DFT results

GaVTi2 (space group P4/mmm, tetragonal) | DFT-r2SCAN | total magnetic moment per atom 0.00 μ_B/atom
ScAl(BO3)2 (space group R-3) | DFT-HSE06 | high-frequency relative permittivity 3.23 | n 1.80 | optical birefringence 0.075 | sub-bandgap reflectance 0.081 | high-frequency polarizability α∞ 9.09 Å³ per formula unit
C20H12MnN2O4 (space group C2/c, monoclinic) | r²SCAN+rVV10 | total magnetic moment per atom 0.00 μ_B/atom
Cr8Ta (space group I4/mmm, tetragonal) | DFT-PBEsol | formation energy 0.04 eV/atom
Hf2MoCu (space group P4/mmm), on the lattice of Hf2MoPt | DFT-HSE06 | calculated band-gap energy 0.00 eV
Y2Nb2CSi2 (space group C2/m), on the lattice of Y2Cr2CSi2 | DFT-r2SCAN | avg. NN distance rNN 2.200 Å | mean first-shell distance at the Nb site 1.946 Å
AuCu2Mg (space group Pmmn, orthorhombic) | DFT-r2SCAN | total DOS at the Fermi energy calculated with SOC 0.27 per eV per atom
Fe2Pt5Ni3 (space group C2/m), -2% uniaxial strain along [010] | MACE-MPA-0 (machine-learned potential) | E(ε) − E(0) 2.153 meV/atom | stress along the uniaxial loading direction (positive for tension) -2.508 GPa
MgCa2Sb2 (space group Cmc21, orthorhombic) | HSE06 + SOC | intrinsic Seebeck coefficient at 900 K with DOS scattering -132 μV K⁻¹
sulvanite NbCu3Se4 | DFT-r2SCAN | largest component of the Pockels tensor 0.93 pm/V | largest EO figure of merit n³r 16.9 pm/V | largest n³r divided by the dielectric constant along the field 2.35 pm/V | n 2.635
CaIrGaAl (space group R3m), (11-20) surface, 4.3 Å film | r²SCAN+SOC | work function φ 3.09 eV
3C-SiC (space group F-43m), W on C's site | DFT-HSE06 | (+2/+1) charge transition level above the VBM 1.36 eV | (+2/+1) charge transition level below the CBM 0.87 eV